Calculated properties

[r²SCAN] BaMg₈Ag₄ (I4/mmm, #139): colour CIELAB (L*) = 88, colour CIELAB (a*) = 1, colour CIELAB (b*) = 4, colour CIELAB (C*) = 4
[r²SCAN] Ru₂TiIn (P4/mmm, #123): colour CIELAB (L*) = 79, colour CIELAB (a*) = -1, colour CIELAB (b*) = 0.00, colour CIELAB (C*) = 1
[r²SCAN] Sc₈P₃S₄ (C2/m, #12): colour CIELAB (L*) = 61, colour CIELAB (a*) = 5, colour CIELAB (b*) = 3, colour CIELAB (C*) = 6
[r²SCAN] Sr₂RuPdN (P4/mmm, #123): colour CIELAB (L*) = 75, colour CIELAB (a*) = 2, colour CIELAB (b*) = 1, colour CIELAB (C*) = 2
[r²SCAN] HfZrTiNb (P4mm, #99): colour CIELAB (L*) = 81, colour CIELAB (a*) = -1, colour CIELAB (b*) = 4, colour CIELAB (C*) = 4
[r²SCAN] Y2Pd6P (Fm-3m): colour CIELAB (L*) = 71, colour CIELAB (a*) = -8, colour CIELAB (b*) = -10, colour CIELAB (C*) = 13
[r²SCAN] Mg₅RhIn₂ (I4/mmm, #139): colour CIELAB (L*) = 87, colour CIELAB (a*) = 2, colour CIELAB (b*) = 1, colour CIELAB (C*) = 2
[r²SCAN] Ca₂NiIrN₂ (P4₂/mnm, #136): colour CIELAB (L*) = 71, colour CIELAB (a*) = 1, colour CIELAB (b*) = 7, colour CIELAB (C*) = 7
[r²SCAN+rVV10] AgCr2Te4 (Fd-3m): colour CIELAB (L*) = 64, colour CIELAB (a*) = -1, colour CIELAB (b*) = -3, colour CIELAB (C*) = 3
[r²SCAN] AuGa8 (I4/mmm): colour CIELAB (L*) = 96, colour CIELAB (a*) = 0.00, colour CIELAB (b*) = 0.00, colour CIELAB (C*) = 0.00
[r²SCAN] Sr₂ZnIn₂ (Amm2, #38): colour CIELAB (L*) = 76, colour CIELAB (a*) = 5, colour CIELAB (b*) = 3, colour CIELAB (C*) = 6
[r²SCAN] ScHfIn₂ (P4/mmm, #123): colour CIELAB (L*) = 74, colour CIELAB (a*) = 1, colour CIELAB (b*) = -1, colour CIELAB (C*) = 1
[r²SCAN] Y₂Ni₃P (Fmmm, #69): colour CIELAB (L*) = 83, colour CIELAB (a*) = 0.00, colour CIELAB (b*) = 4, colour CIELAB (C*) = 4
[r²SCAN] Zr₄CuSnC₂ (P6̄m2, #187): colour CIELAB (L*) = 75, colour CIELAB (a*) = -3, colour CIELAB (b*) = 4, colour CIELAB (C*) = 5
[r²SCAN+rVV10] CaScBi₂ (R3̄m, #166): colour CIELAB (L*) = 66, colour CIELAB (a*) = 6, colour CIELAB (b*) = 7, colour CIELAB (C*) = 9
[r²SCAN] V2WRh9 (P4/mmm): colour CIELAB (L*) = 89, colour CIELAB (a*) = -3, colour CIELAB (b*) = 0.00, colour CIELAB (C*) = 3